DFT results

DFT-PBEsol predicts that monoclinic TaRh in No. 11 has a formation energy of -0.47 eV/atom.
DFT-r2SCAN predicts that Y5ZnAl4 in P4/mmm has an unscreened plasma energy of the conduction electrons of 3.27 eV, a smallest eigenvalue of the unscreened plasma frequency tensor of 2.53 eV, a lowest plasmon energy of 13.45 eV, a −Re(ε)/Im(ε) at a wavelength of 633 nm of 0.04, a solar absorptance at zero transmittance of 43 % and a visible light transmission (VLT) through a 10 nm film of 17 %.
DFT-r2SCAN gives Rh9Ir2Pt in P4/mmm a N(EF) including spin-orbit coupling of 1.18 per eV per atom and a cohesive energy Ec including the spin-orbit interaction of 5.46 eV/atom.
DFT-r2SCAN gives orthorhombic SrCaRhP in No. 38 a Sr 4d projected DOS at the Fermi level (states/eV per Sr atom) of 0.13, a Ca 3d projected DOS at the Fermi level (states/eV per Ca atom) of 0.092, a Rh 4d projected DOS at the Fermi level (states/eV per Rh atom) of 0.22 and a P 3p projected DOS at the Fermi level (states/eV per P atom) of 0.14.
DFT-HSE06 gives a substitutional lithium impurity at the strontium site in triclinic SrSiO3 in No. 2 (crystallographic site 2i, (x, y, z) = (0.41, 0.77, 0.35)) (remark: further charges may be stable) a trap level Et − Ev (0/-) of 0.68 eV and a trap depth Ec − Et (0/-) of 5.51 eV.
DFT-r2SCAN predicts that Y2Co5Ge4 in Fmmm has an average Bader charge of Y of 1.73 e, an average Bader charge of Co of -0.37 e and an average Bader charge of Ge of -0.40 e.
DFT-r2SCAN predicts that monoclinic La8RhZn2 in No. 12 has an electron occupation of the 3d subshell per zinc atom of 9.9 and an occupied Zn 3d band center relative to the Fermi level of -7.07 eV.
r²SCAN+rVV10 gives chalcopyrite CdGeAs2 (remark: may be too low, without LO-TO splitting) a maximum phonon frequency of 273 cm⁻¹.